Computed values

| formula | space group | functional | theoretical E_g^dir − E_g (DD-RSH-CAM) [eV] |
|---|---|---|---|
| γ-indium sesquiselenide | - | DD-RSH-CAM with spin-orbit coupling | 0.00 |
| hafnium oxysulfide | No. 198 | DD-RSH-CAM with spin-orbit coupling | 0.81 |
| Ba3AsBr3 | No. 221 | DD-RSH-CAM with spin-orbit coupling | 0.00 |
| cristobalite-like boron orthophosphate | - | DD-RSH-CAM | 0.26 |
| LiCaAlF6 | P-31c | DD-RSH-CAM | 0.06 |
| M'-type yttrium orthotantalate | - | DD-RSH-CAM with spin-orbit coupling | 0.45 |
| Ge2P2Se6 | R-3 | DD-RSH-CAM with spin-orbit coupling | 0.10 |
| PbICl3 | C2/m | DD-RSH-CAM with spin-orbit coupling | 0.02 |